Computed values

optB86b-vdW predicts that Cu2Ti (P6/mmm, hexagonal) has a formation energy of -0.12 eV/atom. DFT-r2SCAN gives Al4PdRh5 (P4/mmm, tetragonal) a formation energy of -0.91 eV/atom.